| Formula | Symmetry | Method | Result |
|---|---|---|---|
| K2S2O3 | Pnma, #62 | r2SCAN+rVV10 | cell volume (Z = 4) 512.4 Å³ |
| AgInTeSe | I2_12_12_1, #24 | DFT (LDA) | volume of the conventional unit cell (Z = 4) 462.4 Å³ |
| rhombohedral Bi2Te3 | - | rev-vdW-DF2 | volume of the unit cell (hexagonal axes, Z = 3) 523.4 Å³ |
| Hf3Pd4Si4 | Immm, #71 | DFT-r2SCAN | cell volume (Z = 2) 348.9 Å³; volume per atom 15.86 Å³ |
| InGa3TeSe3 | Cm, #8 | rVV10 | conventional cell volume 457.2 Å³; number of formula units Z 2 |
| Au2CuIn | P4/mmm, #123 | PET-MAD-S 1.6 (machine-learned potential) | volume of the conventional unit cell 67.83 Å³; number of formula units Z 1 |
| Ag2CdSnS2Se2 | Aem2, #39 | DFT-PBEsol | volume of the conventional unit cell 821.2 Å³; number of atoms in the cell 32 |
| Zr3Cu3Al2 | P-62m, #189 | DFT-r2SCAN | cell volume V (8 atoms) 136.8 Å³ |
| orthorhombic PdS2 | Pbca | rev-vdW-DF2 | unit cell volume (12 atoms) 229.8 Å³ |
| ZrSe5 | Cmcm, #63 | rev-vdW-DF2 | unit-cell volume 629.0 Å³; number of atoms in the cell 24; volume per atom 26.21 Å³ |
| Ti4Pt4SiGe3 | P-43m, #215 | PET-OMAD-S (machine-learned potential) | unit cell volume 205.2 Å³; number of atoms in the cell 12 |
| InB3N4 | P3m1, #156 | PET-MAD-S 1.6 (machine-learned potential) | cell volume V 63.62 Å³; number of formula units Z 1 |
| Ni6Ga4AlSn | I4/mmm, #139 | MACE-MPA-0 (machine-learned potential) | cell volume 310.4 Å³; number of formula units Z 2 |
| ErCuSn | P6_3mc, #186 | DFT-PBE | unit cell volume 127.9 Å³; number of formula units Z 2 |
| HfS3 | P2_1/m, #11 | r2SCAN+rVV10 | unit cell volume 163.5 Å³; number of atoms in the cell 8 |
| La3ScO6 | R-3 | DFT-r2SCAN | volume of the unit cell (hexagonal axes, Z = 6) 991.2 Å³ |
| half-Heusler HfPtPb | F-43m | DFT-r2SCAN | unit cell volume (Z = 4) 266.4 Å³ |
| Sc2LiAgS4 | Ima2 | MACE-MPA-0+D3(BJ) (machine-learned potential) | volume of the unit cell 579.2 Å³; number of formula units Z 4 |
| RbNb(PO4)2 | C2/m, #12 | DFT-HSE06 | volume of the conventional unit cell (24 atoms) 394.1 Å³ |
| Y(CO3)F | P-62c, #190 | DFT-HSE06 | cell volume (36 atoms) 377.6 Å³ |
| ScIn2GaN4 | P3m1, #156 | DFT-PBE | unit cell volume 117.2 Å³; number of formula units Z 1 |
| KAgPtF6 | P312, #149 | DFT-r2SCAN | unit cell volume (Z = 1) 157.2 Å³; volume per atom 17.46 Å³ |
| Fe3Ni2 | Pmna, #53 | DFT-r2SCAN | volume of the unit cell 114.0 Å³; number of atoms in the cell 10; volume per atom 11.40 Å³ |
| Ba2AuAs | R3m, #160 | DFT-r2SCAN | cell volume V (hexagonal axes, Z = 3) 458.1 Å³ |
| Y3ScAg6 | Amm2 | PET-MAD-S 1.6 (machine-learned potential) | conventional cell volume (Z = 2) 432.5 Å³; volume per atom 21.62 Å³ |
| KBiIr2O6 | R-3 | DFT-r2SCAN | unit cell volume (hexagonal axes) 516.3 Å³; number of formula units Z 3 |
| ZnTaNi2 | P4/mmm, #123 | DFT-r2SCAN | cell volume 51.26 Å³; number of formula units Z 1 |
| zircon-type LuVO4 | I41/amd | DFT-r2SCAN | unit cell volume 308.2 Å³; number of atoms in the cell 24; volume per atom 12.84 Å³ |
| Pt3GeBi5 | P31m, #157 | DFT-PBEsol | unit cell volume 219.1 Å³; number of atoms in the cell 9 |
| U4Zn7Ge6 | Im-3m, #229 | DFT-PBE | unit cell volume 632.7 Å³; number of formula units Z 2 |
| WNbS2Te2 | P-6m2, #187 | rev-vdW-DF2 | cell volume V (Z = 1) 133.5 Å³ |
| TiOF2 | P6mm, #183 | r2SCAN+U | cell volume V 186.5 Å³; number of formula units Z 3; volume per atom 15.54 Å³ |